First-principles data

Calculations on Zn3BeO4 (space group Pmn2_1) with DFT (r2SCAN) yield a V_zz at the Be nucleus of -0.043 ×10²¹ V/m², a (V_xx − V_yy)/V_zz at the Be site of 0.41, a modulus of the beryllium nuclear quadrupole coupling e²Qq/h of 0.055 MHz and a highest NQR transition frequency for Be of 0.028 MHz.
With r2SCAN0, we obtain for K4Si23 (space group Pm-3n) an enthalpy of formation of 0.01 eV per atom.
With hybrid DFT (HSE06), we obtain for Co2InSnO6 (space group R3) a largest sphere-integrated Co moment magnitude of 2.58 Bohr magnetons.
Calculations on CaIr(BO3)2 (space group R-3) with DFT (r2SCAN) yield a m_e* of 8.00 mₑ.
Calculations on CuCdGaS3 (space group Cm) with hybrid DFT (HSE06) yield a net spin moment of 0.00 μ_B/atom.
With DFT (r2SCAN), we obtain for WAl (space group P4/nmm) a modulus of rigidity of 124 GPa and a modulus of elasticity of 309 GPa.
Calculations on RhCo7 (space group Fm-3m) (+1.5% biaxial strain in the (001) plane) with DFT-PBEsol yield a crystal density of 9.681 g/cm³, an average distance from each atom to its closest neighbor of 2.487 Å, a shortest Rh–X distance (X in the first shell) of 2.487 Å, a maximum first-shell Rh–neighbour separation r_max of 2.528 Å and a strain perpendicular to the (001) plane of -1.777 %.
With r2SCAN+U, we obtain for cubic perovskite cesium manganese fluoride a V/N of 16.3 Å3/atom.
With DFT (r2SCAN), we obtain for Sr2Pd3Ge4Si (space group P-4m2) a Pd 4d orbital occupancy per atom of 9.3, an occupied Pd 4d band centre relative to E_F of -3.55 eV, a Ge 4s orbital occupancy per atom of 1.5, an occupied Ge 4s band centre relative to E_F of -8.66 eV, a Ge 4p orbital occupancy per atom of 3.0 and an occupied Ge 4p band centre relative to E_F of -3.21 eV.
Calculations on β-K2SO4-type cesium selenate(001) with DFT (r2SCAN) yield a surface ionization potential of 5.47 eV.
With DFT (r2SCAN), we obtain for Mg3Hf2TaN6 (space group C2/m) an absorption cross section per unit volume of a small sphere in water from 400 to 700 nm of 1.1 μm²/μm³ and an absorption cross section per unit volume of a small sphere in water from 700 to 1350 nm of 18 μm²/μm³.
Calculations on Al on N's site in ScAl7N8 (space group Cm) (site 4b at 0.03 0.26 0.18) with r2SCAN with HSE06 band edges (remark: further charges may be stable) yield an E(1+/0) - E_VBM of 3.53 eV, an E_CBM - E(1+/0) of 1.81 eV, an E(0/1−) - E_VBM of 5.14 eV and an E_CBM - E(0/1−) of 0.21 eV.
Calculations on Zr3Ti2NbO (space group Fd-3m) with DFT (r2SCAN) yield a crystal density of 6.51 g/cm³, an energy above the lowest-energy combination of other phases of 53 meV/atom, a cohesive energy of 5.94 eV per atom and a DOS at the Fermi level of 1.08 per eV per atom.
With r2SCAN+rVV10, we obtain for LaY3Se4 (space group P6_3/mmc) an absorption cross section per unit volume of a small sphere in water from 400 to 700 nm of 45 μm²/μm³ and an absorption cross section per unit volume of a small sphere in water from 700 to 1350 nm of 7.2 μm²/μm³.
With DFT (r2SCAN), we obtain for Cs2KPbF8 (space group P2/m) a V/N of 21.4 Å3/atom.
Calculations on YPdZn4 (space group F-43m) with DFT (r2SCAN) yield a λ_dip (reflectance) of 400 nm and a dip reflectivity R_dip of 39 %.
Calculations on NaBaPuCl6 (space group P-31c) with r2SCAN+rVV10 yield an enthalpy of formation of -2.53 eV per atom.
With PBE0, we obtain for an aluminum monovacancy neighboring calcium on the aluminum site in corundum (aluminum oxide) (remark: Ca_Al–v_Al(0) can rearrange into a lower defect; Ca_Al–v_Al can rearrange into a lower defect; the host may rearrange around v_Al(+1); v_Al can rearrange into a lower defect) a binding energy ((Ca_{Al}–V_{Al})^0 formed from Ca_{Al}^1- + V_{Al}^1+, isolated defects minus complex) of 1.53 eV.
With DFT (r2SCAN), we obtain for Ca2Au4Al5 (space group Fmmm) a N(E_F) with SOC of 0.26 per eV per atom.
With hybrid DFT (HSE06), we obtain for Ti3Pt4Bi2Sb2(001) (space group I-42m) (top layer a half-occupied layer of Pt, then Sb, from the bulk band edges) a surface ionization potential of 4.54 eV.
Calculations on K4MgI6 (space group Im-3m) with r2SCAN+rVV10 yield an enthalpy of formation of -1.51 eV per atom.
Calculations on ZrTiMoCu (space group F-43m) with hybrid DFT (HSE06) yield a calculated bandgap of 0.00 eV.
Calculations on D1a WNi4 with DFT (r2SCAN) yield a real part of the relative permittivity at 633 nm of 11 and an optical dielectric constant (imaginary part, 633 nm) of 35.
Calculations on NbNOF6(110) (space group I2_13) with r2SCAN+rVV10 yield a γ_surf of 0.18 J/m².
Calculations on ordered EuI0.5Br1.5 (space group P6_3mc) with r2SCAN+rVV10 yield a V/N of 37.1 Å3/atom.
Calculations on CeRu4Sn6 (space group I-42m) with DFT (r2SCAN) yield a V/N of 21.2 Å3/atom.
Calculations on cesium tetrafluoroarsenate(III) (CsAsF4) (space group P2_1) with DFT (r2SCAN) (remark: without LO-TO splitting) yield an ω_max(Γ) of 650 cm⁻¹.
With DFT (r2SCAN), we obtain for Ta6NbW3 (space group P2_1/m) a mean Bader effective charge Q_B of Ta of 0.37 e, a mean Bader effective charge Q_B of Nb of 0.18 e and a mean Bader effective charge Q_B of W of -0.79 e.
With r2SCAN+rVV10, we obtain for silver(II) triflate (AgC2S2O6F6) (space group P-1) an O 2p orbital occupancy per atom of 4.8, an O 2p-band center vs. VBM (occupied states) of -3.40 eV, a F 2p orbital occupancy per atom of 5.1 and a F 2p-band center vs. VBM (occupied states) of -5.45 eV.
With r2SCAN with HSE06 band edges, we obtain for a nitrogen monovacancy in ordered Sc0.125Ga0.875N (space group Cm) (site 2a at 0.76 0 0.65) (remark: further charges may be stable) an E(0/1−) - E_VBM of 3.33 eV and an E_CBM - E(0/1−) of 0.06 eV.
Calculations on Fe3Co4In (space group Im-3m) (double counting: fixed, bands: pbesol, kelvin: 600) with PBEsol+DMFT at 600 K with a fixed double counting yield a relative DMFT spectral weight of the magnetic ions at the poorer gap edge (taken as 0 for no gap or a gap set by a wide band) of 0.00 % and a DMFT lasting moment m averaged over the Fe sites of 2.56 Bohr magnetons.
With r2SCAN+rVV10 with HSE06 band edges, we obtain for the half-Heusler DyNiSb (110)/hexagonal molybdenum ditelluride (0001) interface (remark: 4f levels left out) a valence band offset (DyNiSb relative to MoTe2) of 0.748 eV and a conduction band offset (DyNiSb relative to MoTe2) of -0.0288 eV.